Task: estimate the HSE06 with spin–orbit coupling result for free holes in Ag2CdGeTe4 (I-4, no. 82).
Answer: 900 K Seebeck coefficient when doped to 1e+18 carriers per cubic centimeter 218 uV/K, 900 K Seebeck coefficient when doped to 1e+19 carriers per cubic centimeter 400 uV/K, 900 K Seebeck coefficient when doped to 1e+20 carriers per cubic centimeter 223 uV/K and 900 K Seebeck coefficient when doped to 1e+21 carriers per cubic centimeter 86 uV/K